Calculated properties

Sn₃Ga₂Ba in P6/mmm
functional: r2SCAN
orbital-resolved DOS at E_F for Ba 5d (eV⁻¹ per Ba atom): 0.37
orbital-resolved DOS at E_F for Ga 4s (eV⁻¹ per Ga atom): 0.13
orbital-resolved DOS at E_F for Ga 4p (eV⁻¹ per Ga atom): 0.29
orbital-resolved DOS at E_F for Sn 5s (eV⁻¹ per Sn atom): 0.076
orbital-resolved DOS at E_F for Sn 5p (eV⁻¹ per Sn atom): 0.34

BaSbO₃ in C2/m
functional: r2SCAN
convex hull distance ΔE_hull: 69 meV atom⁻¹
cohesive energy E_c: 4.82 eV/atom
density: 6.68 g/cm^3
ΔE_f with SOC: -2.190 eV/atom

Pd2PtTe6 in C2/m
functional: r2SCAN+rVV10
orbital-resolved DOS at E_F for Pd 4d (eV⁻¹ per Pd atom): 0.24
orbital-resolved DOS at E_F for Pt 5d (eV⁻¹ per Pt atom): 0.14
orbital-resolved DOS at E_F for Te 5s (eV⁻¹ per Te atom): 0.012
orbital-resolved DOS at E_F for Te 5p (eV⁻¹ per Te atom): 0.41

AgLaSr₂ in P4mm
functional: r2SCAN
mean atomic volume: 40 Å3/atom

Ga₃AlP₄ in P3m1, +1.8% [0001]/[11̄00] shear strain
functional: GFN1-xTB (tight binding)
lowest ω_opt(Γ) (< 0 if imaginary): 58.90 1/cm

Al₂PbSe₂S₂ in Cccm
functional: r2SCAN+rVV10
density of states effective mass for electrons: 0.87 m_e
300 K effective density of conduction-band states N_C: 2e+19 cm^-3
energy distance from the lowest conduction band to the next: 0.21 eV
valence-band hole effective mass: 0.73 m_e
DOS effective mass m*_DOS (holes): 1.1 m_e
effective density of states for holes at T = 300 K: 2.8e+19 cm^-3

In2SrF4 in I4/mmm
functional: vdW-DF-cx
lowest ω_opt(Γ) (< 0 if imaginary): 55.12 1/cm

Al₆Mg₂Y in P6/mmm
functional: r2SCAN
E_form: -0.1 eV/atom

matlockite-type BaFCl in P4/nmm, +2.4% [001]/[110] shear strain
functional: vdW-DF-cx
lowest ω_opt(Γ) (< 0 if imaginary): 81.39 1/cm

Pb₅O₄ in Pmmn
functional: r2SCAN+rVV10
density: 9.64 g/cm^3
decomposition energy (negative if stable): 13 meV atom⁻¹
cohesive energy E_c: 4.11 eV/atom
density of states at the Fermi level: 0.06 per eV per atom

Fm-3m NaCl(110) on Ia-3 Gd2O3(110)
functional: r2SCAN+rVV10
ideal work of separation: 1.03 J/m²
shortest interatomic distance across the interface: 2.22 Å
dipole potential step across the interface: 1.76 eV

RbRaF6 in Pm-3
functional: PBEsol
lowest ω_opt(Γ) (< 0 if imaginary): 67.35 1/cm